Calculated properties

HSE06+SOC gives Ag2HgSiTeSe3 (Cm) a Seebeck coefficient along the maximum-conductivity direction at zero doping and T = 600 K of -238 uV/K, a Seebeck coefficient along the maximum-conductivity direction at zero doping and T = 900 K of -157 uV/K, an intrinsic thermopower along the second most conductive direction at 600 K of -542 uV/K, an intrinsic thermopower along the second most conductive direction at 900 K of -382 uV/K, an undoped Seebeck coefficient along the third-best conducting direction at 600 K of -618 uV/K and an undoped Seebeck coefficient along the third-best conducting direction at 900 K of -411 uV/K.

r2SCAN+SOC predicts that MnAgO₄ (P2₁/c, monoclinic) (remark: The undoped crystal's own electrons and holes change the coefficient by 10 μV/K or more up to 10¹⁸ per cm³ at 600 K and up to 10²⁰ at 900 K, and the second set's often at heavier doping and lower temperature too. Those values hang on the gap, and on giving electrons and holes the same relaxation time. r2SCAN usually makes a gap too narrow. HSE06 gives these bands a gap of 1.41 eV) has a Seebeck coefficient along the maximum-conductivity direction at zero doping and T = 600 K of 219 uV/K, a Seebeck coefficient along the maximum-conductivity direction at zero doping and T = 900 K of 147 uV/K, an intrinsic thermopower along the second most conductive direction at 600 K of -21 uV/K, an undoped Seebeck coefficient along the third-best conducting direction at 600 K of 306 uV/K and an undoped Seebeck coefficient along the third-best conducting direction at 900 K of 235 uV/K.

HSE06+SOC gives γ-InSe (R3m, rhombohedral) a Seebeck coefficient α at 600 K without doping of -416 uV/K and a Seebeck coefficient α at 900 K without doping of -289 uV/K.

r2SCAN+SOC predicts that Bi₂CaSe₄ (R3̄m, rhombohedral) (remark: The undoped crystal's own electrons and holes change the coefficient by 10 μV/K or more up to 10¹⁸ per cm³ at 600 K and up to 10¹⁹ at 900 K, and the second set's often at heavier doping and lower temperature too. Those values, of which some even have their sign reversed, hang on the gap, and on giving electrons and holes the same relaxation time. r2SCAN usually makes a gap too narrow. HSE06 gives these bands a gap of 0.58 eV) has a Seebeck coefficient α at room temperature without doping of -279 uV/K, a Seebeck coefficient α at 600 K without doping of -179 uV/K and a Seebeck coefficient α at 900 K without doping of -135 uV/K.

r2SCAN+SOC predicts that PdErP (Pnma, orthorhombic) (remark: The undoped crystal's own electrons and holes change the coefficient by 10 μV/K or more up to 10¹⁹ per cm³ at 300 K, up to 10²⁰ at 600 K and up to 10²⁰ at 900 K, and the second set's often at heavier doping and lower temperature too. Those values, of which some even have their sign reversed, hang on the overlap, and on giving electrons and holes the same relaxation time. r2SCAN can close a real gap. In the DFT code and without spin-orbit coupling, HSE06 gives these bands no gap) has a Seebeck tensor component Saa at room temperature without doping of -146 uV/K, a Seebeck tensor component Saa at 600 K without doping of -140 uV/K, a Seebeck tensor component Saa at 900 K without doping of -129 uV/K, a Sb (undoped, 300 K) of -5 uV/K, a Sb (undoped, 600 K) of -1 uV/K and a Sb (undoped, 900 K) of -6 uV/K.

HSE06+SOC gives D022 TaAl3 (I4/mmm) a Seebeck tensor component Saa at room temperature without doping of -5 uV/K, a Seebeck tensor component Saa at 600 K without doping of 6 uV/K, a Seebeck tensor component Saa at 900 K without doping of 13 uV/K, an undoped thermopower at room temperature with ∇T along c of -53 uV/K, an undoped thermopower at 600 K with ∇T along c of -41 uV/K and an undoped thermopower at 900 K with ∇T along c of -32 uV/K.

HSE06+SOC gives BiAgTe₂ (R3̄m, rhombohedral) a Seebeck tensor component Saa at room temperature without doping of 19 uV/K, a Seebeck tensor component Saa at 600 K without doping of 31 uV/K, a Seebeck tensor component Saa at 900 K without doping of 29 uV/K, an undoped thermopower at room temperature with ∇T along c of 5 uV/K, an undoped thermopower at 600 K with ∇T along c of 11 uV/K and an undoped thermopower at 900 K with ∇T along c of 10 uV/K.

HSE06+SOC predicts that Li₇Ge₂ (Cmmm, orthorhombic) has a Seebeck tensor component Saa at room temperature without doping of -10 uV/K, a Seebeck tensor component Saa at 600 K without doping of -21 uV/K, a Seebeck tensor component Saa at 900 K without doping of -29 uV/K, a Sb (undoped, 300 K) of -13 uV/K, a Sb (undoped, 600 K) of -23 uV/K and a Sb (undoped, 900 K) of -29 uV/K.